[r2SCAN+rVV10] BaAu2SnBi (space group I-4m2): CIELAB lightness L* = 77, CIE 1976 a* coordinate = 7, color parameter b* = 11, C* value in CIELAB color space = 13
[DFT-r2SCAN] LaRuIn5 (space group P4/mmm): CIELAB lightness L* = 80, CIE 1976 a* coordinate = -1, color parameter b* = -2, C* value in CIELAB color space = 2
[DFT-r2SCAN] TiGa3 (space group I4/mmm): CIELAB lightness L* = 80, CIE 1976 a* coordinate = -1, color parameter b* = -1, C* value in CIELAB color space = 2
[DFT-r2SCAN] YAgAu2 (space group Fm-3m): CIELAB lightness L* = 90, CIE 1976 a* coordinate = -5, color parameter b* = 20, C* value in CIELAB color space = 20